Calculated properties

Calculations on La2CuZn3Ga4 (P-4m2) with DFT (r2SCAN) yield a mean Bader basin volume (La) of 22.7 Å³, a mean Bader basin volume (Cu) of 16.8 Å³, a mean Bader basin volume (Zn) of 17.3 Å³ and a mean Bader basin volume (Ga) of 19.5 Å³. With DFT-PBEsol, we obtain for an antimony-for-platinum substitution (10-fold site) in trigonal GePt2 (P31m) (site fraction 1/18) a density of states within about 0.4 eV of the Fermi level of 0.333 states/eV per atom. Calculations on SnGe3Te4 (R3m) with r2SCAN with spin–orbit coupling (remark: The undoped crystal's own electrons and holes change the coefficient by 10 μV/K or more up to 10¹⁸ per cm³ at 300 K, up to 10¹⁹ at 600 K and up to 10¹⁹ at 900 K, and the second set's often at heavier doping and lower temperature too. Those values hang on the gap, and on giving electrons and holes the same relaxation time. r2SCAN usually makes a gap too narrow. HSE06 gives these bands a gap of 0.17 eV) yield a undoped conductivity over relaxation time (a, 300 K) of 0.075 ×10¹⁸ per Ω m s, a undoped conductivity over relaxation time (a, 600 K) of 0.61 ×10¹⁸ per Ω m s, a undoped conductivity over relaxation time (a, 900 K) of 2.2 ×10¹⁸ per Ω m s, a undoped conductivity over relaxation time (c, 300 K) of 0.13 ×10¹⁸ per Ω m s, a undoped conductivity over relaxation time (c, 600 K) of 0.89 ×10¹⁸ per Ω m s and a undoped conductivity over relaxation time (c, 900 K) of 2.5 ×10¹⁸ per Ω m s. Calculations on orthorhombic Cu3NiPt2 (Pmmm) with SevenNet-l3i5 (machine-learned potential) yield a shear modulus (Hill average) of 69.55 GPa, a Young's modulus (Hill average) of 184.5 GPa, a Poisson's ratio (Hill average) of 0.327, a longitudinal speed of sound in a polycrystal of 4.449 km/s, a transverse speed of sound in a polycrystal of 2.258 km/s and an elastic Debye temperature of 320.6 K. With r2SCAN+rVV10, we obtain for rhombohedral BaHf4Se8 (R-3m) an interband ε2 (0.5 eV) of 3.1, an interband ε2 (0.75 eV) of 0.62, an interband ε2 (1 eV) of 0.21, an interband ε2 (1.25 eV) of 0.06, an interband ε2 (1.5 eV) of 0.05 and an interband ε2 (2 eV) of 0.47. With DFT (r2SCAN), we obtain for La6Ni4RuAl3Sn (P-6m2) a states at the Fermi level per eV per atom of its element (La 5d) of 0.90, a states at the Fermi level per eV per atom of its element (La 4f) of 0.091, a states at the Fermi level per eV per atom of its element (Ni 3d) of 0.63, a states at the Fermi level per eV per atom of its element (Ru 4d) of 0.65, a states at the Fermi level per eV per atom of its element (Al 3p) of 0.61 and a states at the Fermi level per eV per atom of its element (Sn 5s) of 0.008. With DFT (r2SCAN), we obtain for Ca3C3Se (P1) a mean Bader basin volume (Ca) of 13.8 Å³, a mean Bader basin volume (C) of 16.8 Å³ and a mean Bader basin volume (Se) of 35.4 Å³. Calculations on monoclinic NdAl3(BO3)4 (neodymium aluminium borate) (C2/c) with r2SCAN shifted to the HSE06 gap (remark: 4f levels left out) yield an onset of direct absorption at 1 per μm of 7.21 eV, a calculated onset above band gap of 0.30 eV, an onset of direct absorption at 10 per μm of 8.06 eV, a direct absorption at 589 nm of 0.00 per μm and an efficiency of an ideal solar cell 0.5 μm thick by direct absorption of 0.0 %. With DFT (r2SCAN), we obtain for BeCdSi2P4 (I-4) (at 600 K) a median free path (heat carriers) of 83 nm, a median speed (heat carriers) of 3.2 km/s and a median lifetime (heat carriers) of 27 ps. Calculations on monoclinic Dy2Mo3Si4 (P21/c) with DFT (r2SCAN) yield an elastic constant (C44) of 105 GPa, an elastic constant (C55) of 103 GPa, an elastic constant (C66) of 124 GPa, an elastic constant (C15) of -2.1 GPa, an elastic constant (C25) of -10.8 GPa and an elastic constant (C35) of 9.7 GPa. Calculations on YFe2Co (R-3m) with DFT (r2SCAN) yield a mean Bader charge (Y) of 1.51 e, a mean Bader charge (Fe) of -0.41 e and a mean Bader charge (Co) of -0.70 e. Calculations on orthorhombic Br2I2K2Zn (Ama2) with r2SCAN+rVV10 yield a mean Bader basin volume (K) of 22.6 Å³, a mean Bader basin volume (Zn) of 14.3 Å³, a mean Bader basin volume (I) of 52.4 Å³ and a mean Bader basin volume (Br) of 40.0 Å³. Calculations on orthorhombic Co2Se2Y7 (Imm2) with DFT (r2SCAN) yield a states at the Fermi level of 0.58 per eV per atom. With r2SCAN+rVV10, we obtain for monoclinic CsInP2Se7 (C2) a mean Bader basin volume (Cs) of 38.9 Å³, a mean Bader basin volume (In) of 17.0 Å³, a mean Bader basin volume (P) of 15.0 Å³ and a mean Bader basin volume (Se) of 34.3 Å³. Calculations on tetragonal B2MoTi2 (P4/mbm) with DFT (r2SCAN) yield a states at the Fermi level per eV per atom of its element (Ti 3d) of 0.55, a states at the Fermi level per eV per atom of its element (Mo 4d) of 0.79 and a states at the Fermi level per eV per atom of its element (B 2p) of 0.15. With r2SCAN+rVV10, we obtain for a RbNdSe2(0001) [R-3m]/bismuth oxyselenide (103) [I4/mmm] stack a work of separation of 0.247 J/m², a shortest distance across of 2.89 Å and an interface dipole of -1.62 eV. With r2SCAN+rVV10, we obtain for the (100) surface of C9H11ClCuN6 (Pmn21) (ending in CuC3N2H3Cl over H, from the bulk band edges) a surface ionization energy of 6.43 eV. Calculations on the (20-1) facet of monoclinic Cu2(OH)3Cl (tribasic copper chloride) (P21/m) (2 O termination above H) with r2SCAN+rVV10 yield an outer atoms move out from slab middle (O) of -0.02 Å. Calculations on Fe4NiIr7 (P-3m1) with DFT (r2SCAN) yield a sizes of spin moments (with spin-orbit coupling, Fe) of 3.06 μB, a sizes of spin moments (with spin-orbit coupling, Ni) of 0.80 μB and a net spin moment (with spin-orbit coupling) of 1.08 μB per formula unit. With DFT (r2SCAN), we obtain for Mo2Ru5GaB2 (P4/mbm) a mean Bader basin volume (Mo) of 13.4 Å³, a mean Bader basin volume (Ru) of 14.6 Å³, a mean Bader basin volume (Ga) of 10.8 Å³ and a mean Bader basin volume (B) of 6.6 Å³. With HSEsol, we obtain for Mn2AlGe (I4mm) (+2% uniaxial strain along [110], other dimensions held) a calculated band gap of 0.00 eV. Calculations on tetragonal La2PS (P4/mmm) with r2SCAN+rVV10 (remark: metallic, and in good metals electrons carry most of the heat) yield a bulk over shear modulus of 1.73, a longitudinal sound speed of 5.26 km/s, a transverse sound speed of 3.00 km/s, a mean sound speed of 3.34 km/s, a Debye temperature of 334 K and a minimum lattice thermal conductivity of 0.71 W/(m K). With DFT-PBEsol, we obtain for tetragonal Bi2CdK2Mg (P-4m2) a volume of 32.9 Å³ per atom. With r2SCAN+rVV10, we obtain for monoclinic CsTe8Ti5 (C2/m) a bulk modulus of 42 GPa.